{"compound": "K2H2I3Br", "space_group": "#156", "method": "r²SCAN", "unit-cell volume [Å³]": 348.1, "number of formula units Z": 1}
{"compound": "RuCu", "space_group": "#99", "method": "PET-OMat-S (machine-learned potential)", "unit-cell volume [Å³]": 78.18, "number of atoms in the cell": 6, "volume per atom [Å³]": 13.03}
{"compound": "Bi4Sb2Se9", "space_group": "#12", "method": "rev-vdW-DF2", "unit-cell volume (30 atoms) [Å³]": 875.3}
{"compound": "KTlInTaSe4", "space_group": "I222", "method": "GGA-PBEsol", "unit-cell volume [Å³]": 476.4, "number of atoms in the cell": 16, "volume per atom [Å³]": 29.77}
{"compound": "Co2P3O10", "space_group": "#4", "method": "r2SCAN+U", "unit-cell volume [Å³]": 342.0, "number of atoms in the cell": 30}
{"compound": "AgMn2FeSe4", "space_group": "#31", "method": "r²SCAN", "unit-cell volume [Å³]": 391.7, "number of formula units Z": 2}
{"compound": "VOSe", "space_group": "#12", "method": "r2SCAN+rVV10", "unit-cell volume [Å³]": 779.0, "number of atoms in the cell": 48, "volume per atom [Å³]": 16.23}
{"compound": "HfNbGe4", "space_group": "#22", "method": "GGA-PBE", "unit-cell volume (Z = 4) [Å³]": 412.0}
{"compound": "CsRbHBr3", "space_group": "Cmcm", "method": "r2SCAN+rVV10", "unit-cell volume [Å³]": 926.4, "number of formula units Z": 4, "volume per atom [Å³]": 38.60}
{"compound": "K2FeGeTe4", "space_group": "#121", "method": "r²SCAN", "unit-cell volume [Å³]": 525.9, "number of formula units Z": 2}
{"compound": "NbVN2", "space_group": "#25", "method": "r²SCAN", "unit-cell volume [Å³]": 38.91, "number of formula units Z": 1, "volume per atom [Å³]": 9.728}
{"compound": "CdHgCl4", "space_group": "#12", "method": "PET-MAD-S 1.6+D3(BJ) (machine-learned potential)", "unit-cell volume [Å³]": 302.8, "number of formula units Z": 2}
{"compound": "Rh2CoGa", "space_group": "P4/mmm", "method": "r²SCAN", "unit-cell volume (Z = 1) [Å³]": 53.12, "volume per atom [Å³]": 13.28}
{"compound": "γ-iron disilicide", "method": "GGA-PBEsol", "unit-cell volume (12 atoms) [Å³]": 152.5}
{"compound": "Pt3Zn3Sn2", "space_group": "#6", "method": "SevenNet-0 (machine-learned potential)", "unit-cell volume [Å³]": 151.9, "number of atoms in the cell": 8}
{"compound": "Cu2InScO4", "space_group": "#12", "method": "MACE-MPA-0 (machine-learned potential)", "unit-cell volume (16 atoms) [Å³]": 220.0, "volume per atom [Å³]": 13.75}